{"formula": "hexagonal InAu₃Na₂", "sg": "P6₃/mmc, #194", "xc": "DFT-r2SCAN", "mass density [g/cc]": 9.83, "signed distance to the hull of all other phases (positive above) [meV/atom]": 34, "cohesive energy of the solid [eV/atom]": 2.83, "density of states at the Fermi energy [per eV per atom]": 0.32}